DFT results

formula	space group	theory	remark	result
ZrSe5	Cmcm	r2SCAN+D3(BJ)-ATM	-	cell volume (24 atoms) 635.7 Å³
YLuV2Se8	I-4	HSE06	-	cell volume (24 atoms) 590.8 Å³
CuMnSeTe	Cm	MACE-MPA-0 (machine-learned potential)	-	cell volume (Z = 2) 163.1 Å³
copper aluminate (CuAl2O4)	Cm	r²SCAN	-	cell volume 787.1 Å³; number of atoms in the cell 84
Hf2SnPbSi4O16	Imm2	PBE	-	cell volume 501.6 Å³; number of atoms in the cell 48
orthorhombic CaNbO3	-	r2SCAN+rVV10	-	cell volume (Z = 4) 242.6 Å³
ScMgZn6	Amm2	r²SCAN	-	cell volume 255.8 Å³; number of formula units Z 2; volume per atom 15.99 Å³
La3YPo4	Pm-3m	HISS	-	cell volume (Z = 1) 280.9 Å³
C16H14IN3O2	P1	r2SCAN+rVV10	-	cell volume (Z = 1) 367.8 Å³
Ga5P4As	R3m	PET-OMat-S (machine-learned potential)	-	cell volume (hexagonal axes) 642.8 Å³; number of formula units Z 3
HfZr2SnO8	I-4	PBEsol	-	cell volume (Z = 2) 267.6 Å³
BaCuO6I	P312	PBEsol	-	cell volume 132.7 Å³; number of atoms in the cell 9
YPtAl	Pnma	r²SCAN	-	cell volume (Z = 4) 235.2 Å³
cubic BaFeO3	-	r2SCAN+U	-	cell volume 62.15 Å³; number of atoms in the cell 5
K2PdZn2Cl8	C2/m	r²SCAN	doubtful: it relaxed to a cell whose proportions differ from the given one's by over 8%	cell volume 695.9 Å³; number of atoms in the cell 26
K3In3RhO8	R-3m	r²SCAN	-	cell volume (hexagonal axes, 45 atoms) 671.9 Å³